Calculated properties

## Ir2Ga2Al (I4/mmm)
r2SCAN meta-GGA results
remark: the magnetic order is undecided
net magnetic moment: 0.79 μB per formula unit

## Be2MoSi2N5 (P3m1)
r2SCAN meta-GGA results
remark: the magnetic order is undecided
total spin moment per formula unit: 1.0 μB